{"compound": "Sc4B3C4", "space_group": "Cmmm", "method": "DFT-r2SCAN", "volume-normalised absorption cross-section of a small spherical particle in water over 400–700 nm [μm²/μm³]": 14, "volume-normalised absorption cross-section of a small spherical particle in water over 700–1350 nm [μm²/μm³]": 11}
{"compound": "C22H28N6O8Zn", "space_group": "P-1", "method": "r²SCAN+rVV10", "ΔE_hull [meV per atom]": 160, "cohesive energy E_c [eV atom⁻¹]": 4.79, "theoretical density [g/cm3]": 1.71}